Calculated properties

formula, symmetry, theory, remark, result
F5Mn3O, C2/m, r²SCAN, -, total magnetic moment 0.00 μB per formula unit
Fe2Te4Tm, P-3m1, r²SCAN, 4f moments left out, total spin moment 0.00 μB per formula unit
cobalt aluminide, R-3m, vdW-DF-cx, another spin order may be lower, total magnetic moment 0.60 μB per formula unit
CZr3, P6_3/mmc, r²SCAN, -, magnetic moment 0.00 μB per formula unit
MnSb2Se4, P-3m1, r2SCAN+rVV10, -, magnetic moment per formula unit 0.00 μB
AgBiNa2, Cmcm, r2SCAN+rVV10, -, magnetic moment per formula unit 0.00 μB
chalcopyrite silver aluminum sulfide, -, r2SCAN+rVV10, -, net moment 0.00 μB/formula unit
O4Sc2Zn, Pnma, r²SCAN, -, net moment 0.00 μB/formula unit
HoCrO4, I41/amd, MS1, -, magnetic moment 4.70 μB/formula unit
Co3GeSi2Ti3, P-6, PBE, -, total spin moment 0.43 μB/formula unit
ilmenite-type cadmium metastannate, -, r2SCAN+rVV10, -, net moment 0.00 μB/formula unit
DyPbSrTl, P4mm, r²SCAN, 4f moments left out, magnetic moment 0.00 μB/formula unit
HZr18, R-3m, r²SCAN, -, magnetic moment 0.00 μB per formula unit
CoBr2, I-42d, r2SCAN+rVV10, -, magnetic moment per formula unit 0.00 μB
HfS6TiV, P3m1, r2SCAN+D3(BJ), another spin order may be lower, total spin moment 1.01 μB/formula unit
Mn6MoO12, R-3, r²SCAN, other calculations of this phase find no net moment, magnetic moment 24.00 μB per formula unit
IrNNa2, P3_121, r²SCAN, -, total magnetic moment per formula unit 0.00 μB
NdTb3Zn2, P4/mmm, r²SCAN, 4f moments left out, magnetic moment 0.00 μB/formula unit
hexagonal GaMnNi, -, r²SCAN, -, total magnetic moment 4.0 μB/formula unit
Au2C3Ta6, P-3m1, r²SCAN, -, total magnetic moment 0.00 μB/formula unit
Cu2O2Pb, C2/c, r²SCAN, -, net moment per formula unit 0.00 μB
CsI2K, Fm-3m, r2SCAN+rVV10, -, total magnetic moment per formula unit 0.00 μB
C14H20MnN2S10, P-1, r²SCAN, another spin order may be lower, total magnetic moment 5.00 μB per formula unit
Ag2GeSTe2, Cmc2_1, r²SCAN, -, net moment 0.00 μB/formula unit
S5TeTi2W, P3m1, rVV10, -, net magnetic moment 0.09 μB/formula unit
AsNaSSe, Cc, r2SCAN+rVV10, -, net magnetic moment 0.00 μB/formula unit
AgBaO6TaTi, F-43m, HSE06, -, total spin moment 0.00 μB per formula unit
L21 Co2MnSn, -, vdW-DF2, -, total magnetic moment 5.05 μB/formula unit
Tl6Ba6Hf4IrTa7O36, P-3m1, r²SCAN, -, total spin moment 0.00 μB per formula unit
Mo7NO47PSi16, P1, r2SCAN+U, the magnetic order is undecided, net moment per formula unit 2.00 μB
Au2Ca5Sb, I4/mcm, r2SCAN+rVV10, -, magnetic moment per formula unit 0.4 μB
CdNb2Ni2O9, Cmc2_1, PBE+U, another spin order may be lower, total magnetic moment 2.00 μB per formula unit